Simulation summary

We ran r²SCAN+rVV10 on SnBiAs in C2/m, no. 12 and found that its hull distance is 95 meV per atom, its energy of cohesion is 2.99 eV atom⁻¹, its Fermi-level density of states is 0.48 per eV per atom, its γ_bare is 3.39 mJ/(mol K²), its density is 7.76 g/cm³ and its formation enthalpy with spin-orbit coupling is 0.026 eV atom⁻¹.